Computed values

Cd₂K₂F₄BrCl (I4mm) was studied in PBEsol, where its lowest ω_opt(Γ) (< 0 if imaginary) equals 60.79 cm-1, its average electronic part of the relative permittivity equals 2.623, its long-wavelength refractive index n∞ averaged over polarisation directions equals 1.619 and its birefringence Δn (ne − no) equals 0.082. Within PBEsol, Sc₆Ni₃RhCo₂ (Immm) is found to have a lowest ω_opt(Γ) (< 0 if imaginary) of 96.99 cm-1.